Calculated properties

Ni7Fe10O24 (space group No. 12) / r²SCAN / energy by which FM order is favored over the best competing order: -260.2 meV per magnetic atom